CoNi2Pt (I-4m2, no. 119) by r2SCAN -> optical dielectric constant (real part, 633 nm) -10, Im(ε) at 633 nm 31
Pd2Au6Bi (C2/m) by r2SCAN -> optical dielectric constant (real part, 633 nm) -8.7, Im(ε) at 633 nm 16
TiNb3V8 (P3m1) by r2SCAN -> optical dielectric constant (real part, 633 nm) -0.08, Im(ε) at 633 nm 38
FeCo7 (P4/mmm) by r2SCAN -> optical dielectric constant (real part, 633 nm) -9.1, Im(ε) at 633 nm 23